DFT results

r2SCAN meta-GGA run on cubic ScHfCoRu (F-43m) finished: volume of the unit cell = 257.8 Å³, number of atoms in the cell = 16
r2SCAN meta-GGA run on cubic TiVCoAl (F-43m) finished: unit cell volume (Z = 4) = 216.9 Å³
SCAN run on rhombohedral Ga2NAs (R3m) finished: unit-cell volume (hexagonal axes, 12 atoms) = 200.8 Å³
DFT (PBE) run on NaMnSi2O6 (C2/c) finished: conventional cell volume = 439.2 Å³, number of atoms in the cell = 40, volume per atom = 10.98 Å³
HSE06 hybrid DFT run on trigonal HfTi2C3 (P-3m1) finished: unit cell volume = 155.3 Å³, number of formula units Z = 2, volume per atom = 12.94 Å³
DFT (PBE) run on 2H delafossite copper indium oxide finished: unit cell volume = 114.2 Å³, number of formula units Z = 2
r2SCAN+SOC run on cubic Ti2MoZn (Fm-3m) finished: volume of the unit cell = 247.7 Å³, number of formula units Z = 4
DFT (PBEsol) run on monoclinic Au3Ga3S3Te2Se (Cm) finished: cell volume V (24 atoms) = 576.9 Å³
HSE06 hybrid DFT run on Sr2IrBiO6 (P-1) (remark: not the ground state; doubtful) finished: unit cell volume (Z = 1) = 143.1 Å³, volume per atom = 14.31 Å³
r2SCAN meta-GGA run on tetragonal Ca2PtCuN (P4/mmm) finished: cell volume (5 atoms) = 88.15 Å³
r2SCAN meta-GGA run on monoclinic Cd2Zn3O5 (C2) finished: unit-cell volume = 267.8 Å³, number of formula units Z = 2
DFT (PBEsol) run on Mg4La2IrRh (Amm2) finished: unit cell volume (Z = 2) = 357.3 Å³
r2SCAN meta-GGA run on cubic W2Si3O12 (P2_13) finished: cell volume (68 atoms) = 996.2 Å³
r2SCAN+rVV10 run on orthorhombic K2Ag2Te3 (Cmcm) finished: cell volume = 862.1 Å³, number of formula units Z = 4, volume per atom = 30.79 Å³
DFT (PBEsol) run on tetragonal K2SiN2 (I4/mmm) finished: cell volume (Z = 2) = 211.5 Å³
r2SCAN+D3(BJ) run on monoclinic TaTe4Cl (C2/c) finished: unit cell volume = 699.1 Å³, number of formula units Z = 4, volume per atom = 29.13 Å³